DFT results

* Au$_{2}$HfAl in Fm$\bar{3}$m, (311)-oriented surface: r²SCAN+rVV10 specific surface energy 1.7 J m⁻²